Computed values

When HgZrI2 (space group R3m) is calculated with r2SCAN+SOC, the spin splitting ΔE_VB is 110 meV, the spin splitting Δ_CB is 0.00 meV and the k-linear conduction-band spin-splitting coefficient is 0.21 eV Å. When C8H18Cl4N2O4Pt (space group P21/c) is calculated with r2SCAN+SOC, the spin splitting ΔE_VB is 0.00 meV, the valence-band spin-splitting strength α_v is 0.00 eV Å, the spin splitting Δ_CB is 0.00 meV and the k-linear conduction-band spin-splitting coefficient is 0.00 eV Å. We ran r2SCAN+SOC on RbScSnI6 (space group P312) and found that its spin splitting ΔE_VB is 150 meV and its spin splitting Δ_CB is 16 meV. When Bi2SnF8 (space group C2/m) is calculated with r2SCAN+SOC, the spin splitting ΔE_VB is 0.00 meV, the valence-band spin-splitting strength α_v is 0.00 eV Å, the spin splitting Δ_CB is 0.00 meV and the k-linear conduction-band spin-splitting coefficient is 0.00 eV Å. When KAgZrSe3 (space group P21/m) is calculated with r2SCAN+SOC, the spin splitting ΔE_VB is 0.00 meV, the valence-band spin-splitting strength α_v is 0.00 eV Å, the spin splitting Δ_CB is 0.00 meV and the k-linear conduction-band spin-splitting coefficient is 0.00 eV Å. We ran r2SCAN+SOC on K3Ca3IO8 (space group R-3m) and found that its spin splitting ΔE_VB is 0.00 meV, its valence-band spin-splitting strength α_v is 0.00 eV Å, its spin splitting Δ_CB is 0.00 meV and its k-linear conduction-band spin-splitting coefficient is 0.00 eV Å. When Sc2S2BrCl (space group Pmm2) is calculated with r2SCAN+SOC, the spin splitting ΔE_VB is 0.00 meV and the spin splitting Δ_CB is 3 meV. We ran r2SCAN+SOC on C4H6NiS6 (space group P21/c) and found that its spin splitting ΔE_VB is 0.00 meV, its valence-band spin-splitting strength α_v is 0.00 eV Å, its spin splitting Δ_CB is 0.00 meV and its k-linear conduction-band spin-splitting coefficient is 0.00 eV Å. When CdAs2O6 (cadmium metaarsenate) (space group P-31m) is calculated with r2SCAN+SOC, the spin splitting ΔE_VB is 0.00 meV, the valence-band spin-splitting strength α_v is 0.00 eV Å, the spin splitting Δ_CB is 0.00 meV and the k-linear conduction-band spin-splitting coefficient is 0.00 eV Å. We ran r2SCAN+SOC on C12H18N4O (space group P-1) and found that its spin splitting ΔE_VB is 0.00 meV, its valence-band spin-splitting strength α_v is 0.00 eV Å, its spin splitting Δ_CB is 0.00 meV and its k-linear conduction-band spin-splitting coefficient is 0.00 eV Å. When AgGaP2Se6 (space group Pbca) is calculated with r2SCAN+SOC, the spin splitting ΔE_VB is 0.00 meV, the valence-band spin-splitting strength α_v is 0.00 eV Å, the spin splitting Δ_CB is 0.00 meV and the k-linear conduction-band spin-splitting coefficient is 0.00 eV Å. We ran r2SCAN+SOC on MgAl4S7 (space group Pmn21) and found that its spin splitting ΔE_VB is 2 meV and its spin splitting Δ_CB is 0.00 meV. We ran r2SCAN+SOC on gamma-Hf(H2PO4)(PO4)·2H2O and found that its spin splitting ΔE_VB is 0.00 meV and its spin splitting Δ_CB is 3 meV. When Li2PdF6 (space group P42/mnm) is calculated with r2SCAN+SOC, the spin splitting ΔE_VB is 0.00 meV, the valence-band spin-splitting strength α_v is 0.00 eV Å, the spin splitting Δ_CB is 0.00 meV and the k-linear conduction-band spin-splitting coefficient is 0.00 eV Å. When K2SiS3 (potassium metathiosilicate) (space group C2/m) is calculated with r2SCAN+SOC, the spin splitting ΔE_VB is 0.00 meV, the valence-band spin-splitting strength α_v is 0.00 eV Å, the spin splitting Δ_CB is 0.00 meV and the k-linear conduction-band spin-splitting coefficient is 0.00 eV Å. When Ba4Sb2O9 (space group P63/m) is calculated with r2SCAN+SOC, the spin splitting ΔE_VB is 0.00 meV, the valence-band spin-splitting strength α_v is 0.00 eV Å, the spin splitting Δ_CB is 0.00 meV and the k-linear conduction-band spin-splitting coefficient is 0.00 eV Å.